First-principles data

cubic V3CrRu4 (Im-3m)
functional: DFT-PBEsol
volume of the conventional unit cell (Z = 2): 209.2 Å³

orthorhombic RhSb2 (Pnnm)
functional: DFT-PBE
unit-cell volume: 135.8 Å³
number of formula units Z: 2

monoclinic Ga2Si2O7 (C2/m)
functional: optB88-vdW
cell volume V (Z = 2): 236.7 Å³
volume per atom: 10.76 Å³

La3YIn2Se3S3 (Cm)
functional: DFT-PBEsol
conventional cell volume (Z = 2): 630.4 Å³